DFT results

Task: estimate the r²SCAN-L result for hexagonal NiAl [P6/mmm, #191].
Answer: unit cell volume (Z = 3) 83.03 Å³

Q: What does PET-OMAD-S (machine-learned potential) give for monoclinic Al2BiPTe4 [P2/m, #10]?
A: The unit cell volume is 207.1 Å³ and the number of atoms in the cell is 8.